crystal, space group, functional, percentage of the positive CTE contribution offset by negative-Grüneisen modes at 300 K (r2SCAN) [%], fully quasi-harmonic mean linear thermal expansivity at T = 300 K computed with r2SCAN [×10⁻⁶ K⁻¹]
Ta4N5, I4/m, r²SCAN, 0.00, 5.7